Formula  Space group  Theory  Result
Ag2 Pd5 W1  I4/mmm  DFT-r2SCAN  energy above the convex hull 46 meV/atom; cohesion energy 4.32 eV atom⁻¹; density of states at the Fermi energy 0.77 per eV per atom; Sommerfeld parameter γ from the bare DOS at EF 14.48 mJ/(mol K²); D_calc 12.5 g cm⁻³; ΔEf with SOC -0.044 eV atom⁻¹
V4MoMn  P4/mmm  DFT-r2SCAN  energy above the convex hull 28 meV/atom; cohesion energy 4.69 eV atom⁻¹; density of states at the Fermi energy 0.91 per eV per atom; Sommerfeld parameter γ from the bare DOS at EF 12.84 mJ/(mol K²); D_calc 7.32 g cm⁻³
EuBi3O4Br4  P4mm  r²SCAN+rVV10  energy above the convex hull 3 meV/atom; cohesion energy 3.93 eV atom⁻¹; density of states at the Fermi energy 0.22 per eV per atom; Sommerfeld parameter γ from the bare DOS at EF 6.2 mJ/(mol K²); D_calc 7.76 g cm⁻³; ΔEf with SOC -1.542 eV atom⁻¹
Al8 Fe3  C2/c  r²SCAN+DMFT at 600 K with a fixed double counting  relative DMFT spectral weight of the magnetic ions at the poorer gap edge (taken as 0 for no gap or a gap set by a wide band) 0.00 %; electronic heat capacity coefficient by DMFT 8 mJ/(mol K²)